Calculated properties

With DFT (r2SCAN), we obtain for monoclinic Sn4O(PO4)2 [P2_1/c] a volume per atom of 16 Å³/atom.
With r2SCAN shifted to the HSE06 gap, we obtain for rhombohedral KAg2RhF6 [R-3] an optical absorption edge at 1 μm⁻¹ (direct transitions only) of 4.32 eV, a calculated E_onset − E_g of 0.53 eV, an optical absorption edge at 10 μm⁻¹ (direct transitions only) of 5.32 eV, an α_direct at λ = 589 nm of 0.00 per μm and an ideal solar cell efficiency for a 0.5 μm thick absorber with direct absorption only of 0.0 %.
Calculations on β-Al0.25In0.25Ga1.5O3/β-Al0.75In0.5Ga0.75O3 on β-Al0.75In0.5Ga0.75O3(001) with a dielectric-dependent hybrid + SOC yield a conduction band offset E_c(second layer) − E_c(first layer) of 0.0983 eV, a calculated band gap of the first layer of 4.85 eV and a calculated band gap of the second layer of 4.94 eV.
With hybrid DFT (HSE06), we obtain for a monoclinic Cu2CdGeTeSe3(110) slab [Cm] (terminated by a half-occupied layer of Cd, with Se beneath, from the bulk band edges) a valence band maximum below the vacuum level of 5.5 eV.